zinc-blende BP in F-43m
functional: r²SCAN+rVV10
net moment: 0.0 μB/atom

alpha-niobium hemicarbide in Pnma, #62
functional: r2SCAN
resistivity rise at 300 K: 0.42 % per K
resistivity at 77 K: 3.7 μΩ cm
resistivity of 8nm wire along best of three axes at 300 K: 67 μΩ cm
current weighted mean free path at 300 K: 13 nm
Drude lifetime at 300 K: 27 fs
electronic thermal conductivity by Wiedemann Franz at 300 K: 20 W/(m K)